Task: estimate the vdW-DF-cx result for beta-MnS [F-43m] (remark: in its own antiferromagnetic order).
Answer: net magnetic moment 0.0 μB/atom

Task: estimate the DFT (r2SCAN) result for triclinic TlSr2OsO6 [#1].
Answer: net magnetic moment 0.1 μB/atom

Task: estimate the optB86b-vdW result for trigonal MoTaSeTe3 [#156].
Answer: net magnetic moment 0.0 μB/atom

Task: estimate the DFT (r2SCAN) result for VPd5Cu2 [Pbam].
Answer: net magnetic moment 0.0 μB/atom